Computed values

LDA predicts that the (10-11) surface plane of hexagonal lanthanum sesquioxide (11.8 Å thick) has an E_vac − E_VBM of 2.7 eV. r²SCAN gives the (130) surface plane of Tl2Ca2O5 in Cmc21, No. 36 an E_vac − E_VBM of 4.8 eV. HSE06 predicts that the (11-1) surface plane of AgAlSeS in Cc, No. 9 (terminated by Ag over S, from the bulk band edges) has an E_vac − E_VBM of 6.3 eV. r²SCAN predicts that the (11-1) surface plane of Cd2Si2AsP3 in C2, No. 5 (terminated by As over CdSi, from the bulk band edges) has an E_vac − E_VBM of 5.5 eV.